Simulation summary

crystal, space group, method, remark, net moment per formula unit [μB]
CaGe2S2, "P-3m1, trigonal", r2SCAN, -, 0.00
Ta3Co2Mo4, P-3m1, vdW-DF2, another spin order may be lower, 3.42
Ba11Bi10, "Immm, orthorhombic", r²SCAN+rVV10, -, 0.00
Zr13Nb6C18O2, "R-3m, rhombohedral", r2SCAN, -, 0.00
Cu4S2Cl5, P-1, r2SCAN, -, 0.00
BaB2C4, Ama2, r2SCAN, -, 0.00
V4O9(OH), "Aem2, orthorhombic", r²SCAN+U, -, 0.00
FeSi, Pm-3m, r2SCAN, -, 0.00
OsSb2, Pnnm, r²SCAN+rVV10, -, 0.00
Li2FeCrO4, "Imma, orthorhombic", PBE, -, 0.00
V2PdPt, "P4/mmm, tetragonal", r2SCAN, -, 0.00
Pb4AlV3O13, "R3m, rhombohedral", PBE+U, -, 0.00